Q: What does r²SCAN+rVV10 give for TmTe3 (Cmcm)?
A: The Tm 5d partial density of states at the Fermi level per eV per Tm atom is 0.036, the Te 5s partial density of states at the Fermi level per eV per Te atom is 0.017 and the Te 5p partial density of states at the Fermi level per eV per Te atom is 0.22.

Q: What does r²SCAN give for SrNiRhSn2 (P4/nmm)?
A: The Sr 4d partial density of states at the Fermi level per eV per Sr atom is 0.37, the Ni 3d partial density of states at the Fermi level per eV per Ni atom is 0.50, the Rh 4d partial density of states at the Fermi level per eV per Rh atom is 0.30, the Sn 5s partial density of states at the Fermi level per eV per Sn atom is 0.037 and the Sn 5p partial density of states at the Fermi level per eV per Sn atom is 0.38.

Task: estimate the r²SCAN result for Ca3Ga2 (C2/c).
Answer: Ca 3d partial density of states at the Fermi level per eV per Ca atom 0.40, Ga 4s partial density of states at the Fermi level per eV per Ga atom 0.028 and Ga 4p partial density of states at the Fermi level per eV per Ga atom 0.67

Q: What does r²SCAN give for Ti6Ni5Ir (C2/m)?
A: The Ti 3d partial density of states at the Fermi level per eV per Ti atom is 0.72, the Ni 3d partial density of states at the Fermi level per eV per Ni atom is 0.44 and the Ir 5d partial density of states at the Fermi level per eV per Ir atom is 0.23.